Simulation summary

Crystal  Symmetry  Functional  Remark  Result
amorphous Zn₀.₅₃In₀.₂₂Ga₀.₁₆Sn₀.₀₉O₁.₂₈  -  r2SCAN+rVV10  a learned potential made the glass  mass density 5.98 g/cm^3
Sn₂MgO₂Cl₂  C2/m, #12  r2SCAN+rVV10  -  ρ 4.413 g/cm^3; mean nearest-neighbor separation 2.213 Å; unit-cell parameter a 11.93 Å; unit cell dimension b 3.547 Å; c-axis length 7.904 Å; β angle of the conventional unit cell 124.8 degrees
LaHfNbO₅  R3̄m, #166  r²SCAN  -  ρ 7.21 g/cm^3; decomposition energy (negative if stable) 280 meV per atom; E_coh 7.07 eV/atom; N(EF) 0.05 per eV per atom
Mg6O5(O2)  P-3m1  r²SCAN  -  ρ 3.50 g/cm^3; decomposition energy (negative if stable) 63 meV per atom; E_coh 5.00 eV/atom
GeI₂Br  C2/m, #12  r2SCAN+rVV10  -  ρ 4.22 g/cm^3; decomposition energy (negative if stable) 12 meV per atom; E_coh 2.52 eV/atom
amorphous Si₀.₉₂Ti₀.₀₈OxNy (N/(N+O) = 0.33)  -  a learned potential  -  mass density 2.632 g/cm^3; atomic number density ρ0 76.883 atoms/nm³; coordination number averaged over all cations 4.051
In₂BiAs  I4̄2d, #122  r²SCAN  -  ρ 6.43 g/cm^3; decomposition energy (negative if stable) 22 meV per atom; E_coh 2.70 eV/atom; N(EF) 0.00 per eV per atom
Ni3CuCd4Zn4  Amm2  r2SCAN+rVV10  -  ρ 9.13 g/cm^3; decomposition energy (negative if stable) 77 meV per atom; E_coh 2.65 eV/atom; N(EF) 0.35 per eV per atom
Mg₂CdTe₃  Cc, #9  r2SCAN+rVV10  -  ρ 4.45 g/cm^3; decomposition energy (negative if stable) 2 meV per atom; E_coh 2.92 eV/atom
amorphous Al₀.₇₁B₀.₂₉OxNy (N/(N+O) = 0.23)  -  r2SCAN+rVV10  a learned potential made the glass  mass density 2.860 g/cm^3; E 150.681 GPa; average number of nearest neighbors per cation 4.027; avg. bond length 1.738 Å; energy of formation ΔEf -2.559 eV/atom
PbHg₃Ti₄O₁₂  Im3̄, #204  r²SCAN  -  ρ 8.57 g/cm^3; decomposition energy (negative if stable) 59 meV per atom; E_coh 5.04 eV/atom
Sn₂TiO₄  P3̄m1, #164  HSE06  -  ρ 4.884 g/cm^3; mean nearest-neighbor separation 2.015 Å; unit-cell parameter a 6.889 Å; c-axis length 5.778 Å; average Sn-site bond length (6 nearest neighbors) 2.522 Å